CaMgAgGa2 (I-4m2)
functional: r²SCAN
volume: 21 Å³/atom

intermetallic CaAu2Sn2 (No. 139)
functional: r²SCAN
volume: 25 Å³/atom

uranium bismuth antimonide (UBiSb) (No. 129)
functional: r2SCAN+rVV10
volume: 29 Å³/atom

Be5Sc (P6/mmm)
functional: r²SCAN
volume: 10 Å³/atom